First-principles data

Calculations on monoclinic Zn$_2$Cd$_2$MgPbSe$_6$ [#8] with r²SCAN+SOC yield a volume per atom of 27 Å³ per atom.